Computed values

compound & symmetry & theory & specific heat (300 K) [J g⁻¹ K⁻¹] \\
\hline
Sn7GeO16 & Immm & r2SCAN & 0.382 \\
delafossite AgRhO2 & R-3m & r2SCAN & 0.320 \\